Simulation summary

strontium molybdenum oxide (SrMoO4) in P4/nbm; vdW-DF; volume of the conventional unit cell: 186.8 Å³; number of atoms in the cell: 12; volume per atom: 15.56 Å³